First-principles data

| Formula | Space group | Theory | Result |
|---|---|---|---|
| CsRbCu6Se4 | Cm | SevenNet-l3i5 (machine-learned potential) | volume of the unit cell 513.9 Å³; number of formula units Z 2; volume per atom 21.41 Å³ |
| NbTiS₄ | Pmn2₁, No. 31 | PET-MAD-S 1.6 (machine-learned potential) | volume of the unit cell (Z = 2) 233.6 Å³ |
| YIn₂N₃ | Immm, No. 71 | PBEsol | volume of the unit cell (12 atoms) 158.0 Å³ |
| MgZn₂BeTe₄ | I4̄2m, No. 121 | r²SCAN+rVV10 | volume of the unit cell 444.3 Å³; number of formula units Z 2 |